Computed values

formula, symmetry, system, method, remark, result
Co6Ta2B (1 1 1) surface, "Fm-3m, no. 225", 4.2 Å film, PBEsol+SOC, -, calculated band gap 0.0 eV
KSbB2O6, "Cc, no. 9", -, r²SCAN, -, largest longitudinal e 0.31 C/m²; largest longitudinal d 3.7 pC/N; size of hydrostatic d 0.7 pC/N; largest longitudinal g 55.5 mV m/N; largest thickness coupling k2 1.3 %; largest shear thickness coupling k2 1.7 %
OsTcCr6, "Pm-3, no. 200", -, r²SCAN, -, formation energy 0.2 eV per atom
TaNbO5, Cc, -, r²SCAN, -, shear modulus 47.0 GPa; Young's modulus 124 GPa; Poisson ratio 0.32; density 6.45 g/cm³; hydrostatic bulk modulus 97.4 GPa; universal anisotropy index 1.1
Ga5Co4Mg, "P4/mmm, no. 123", -, r²SCAN, -, states at the Fermi level 0.38 per eV per atom
Mg2GeSiP4, "I-4, no. 82", -, r²SCAN, -, lattice thermal conductivity along a at 300 K by the Boltzmann equation in r2SCAN 21.47 W/(m K); lattice thermal conductivity along b at 300 K by the Boltzmann equation in r2SCAN 21.47 W/(m K); lattice thermal conductivity along c at 300 K by the Boltzmann equation in r2SCAN 22.00 W/(m K); free path beyond which half of the heat is carried at 300 K by the Boltzmann equation in r2SCAN 178.4 nm; mean lattice thermal conductivity with one isotope of each element at 300 K by the Boltzmann equation in r2SCAN 22.55 W/(m K); share of the heat-carrying phonons' scattering that is by four-phonon collisions at 300 K by the Boltzmann equation in r2SCAN 6.0 %
Pt2Sc5Sb, "I4/mcm, no. 140", no spin, r²SCAN, -, volume 21 Å³ per atom
AuBeAgSiTe4, "I-4, no. 82", -, HSE06, -, calculated band gap 1.3 eV
ST12 Ge, -, "+3% biaxial strain in the (001) plane, other dimensions held", LDA, doubtful: the gap is so narrow that the bands may be crossed or inverted, calculated smallest direct gap 0.110 eV
C24H12Cl4N4O2S8, "P-1, no. 2", -, r2SCAN+rVV10, -, nearest neighbours (C–S) 1.72 Å
Sr2NaKCl6, "R3, no. 146", +2.25% uniaxial strain along [11-20], PBEsol, doubtful, hole mass (harmonic mean over directions) 1.488 m_e
ZnS1−xTex (x = 0.3125)/ZnSe heterostructure on a (001) ZnSe substrate, -, -, HSE06 + SOC, -, calculated second layer's gap 2.32 eV
Cr5AlS8, "F-43m, no. 216", -, r²SCAN, -, bulk over shear modulus 2.26; longitudinal sound speed 6.53 km/s; transverse sound speed 3.45 km/s; mean sound speed 3.85 km/s; Debye temperature 436 K; minimum lattice thermal conductivity 1.1 W/(m K)
SnPt4La2Sb3, "P-4m2, no. 115", -, r²SCAN, -, plasma frequency 3.96 eV; rms Fermi velocity 5.68 ×10⁵ m/s; resistivity times mean free path 19.6 ×10⁻¹⁶ Ω m²; lowest plasma frequency 2.88 eV; highest plasma frequency 4.40 eV; resistivity times mean free path along best axis 16.5 ×10⁻¹⁶ Ω m²
Y8SiTe3Se3, "R-3m, no. 166", "Si_i⁰ defect, 30-atom cell", TM, -, density of states within about 0.4 eV of the Fermi level 0.423 states/eV per atom
anti-CdI2-type Ti2O, P-3m1, -1% uniaxial strain along [1-100], SevenNet-l3i5 (machine-learned potential), -, volume 12 Å³ per atom
Sr4AgGa3, Pmm2, -, r²SCAN, -, permittivity at 633 nm (ε1) -3.2; permittivity at 633 nm (ε2) 9.9
ordered Hf0.2Ti0.8Ru, "P4/mmm, no. 123", -, r²SCAN, "metallic, and in good metals electrons carry most of the heat", bulk over shear modulus 1.98; longitudinal sound speed 6.21 km/s; transverse sound speed 3.41 km/s; mean sound speed 3.80 km/s; Debye temperature 460 K; minimum lattice thermal conductivity 1.2 W/(m K)
SnTiS2Se2, "P-3m1, no. 164", at 6 GPa, r2SCAN+D3(BJ), -, lowest optical phonon at the zone centre (negative if imaginary) 47.33 cm⁻¹
C5H11Cl2N3, P21, -, r2SCAN+rVV10, -, elastic constant (C44) 9.8 GPa; elastic constant (C55) 9.6 GPa; elastic constant (C66) 7.9 GPa; elastic constant (C15) -4.2 GPa; elastic constant (C25) -1.7 GPa; elastic constant (C35) -6.5 GPa
CeTaO4, I41/a, -, HSE06, -, calculated band gap 3.8 eV
Co2Au3In2Bi, Pmm2, at 12 GPa, PBEsol, -, volume 16 Å³ per atom
CuAu5, "P-62m, no. 189", -, HSE06, doubtful: it includes the strain energy of another functional's geometry, formation energy 0.0 eV per atom
Cu3NaSe2, "R-3m, no. 166", -, PBEsol, -, density of states within about 0.2 eV of the Fermi level 0.214 states/eV per atom